Q: What does r2SCAN+rVV10 with HSE06 band edges give for interstitial Mo in WMoS4 (Amm2)?
A: The emission width at 300 K (hole capture at charge 0) is 0.21 eV.

Task: estimate the rVV10 result for Se substituting for S (site 1 of 4) in Hf2ZrNbS8 (P-3m1) (1 in 24).
Answer: substitution energy 0.67 eV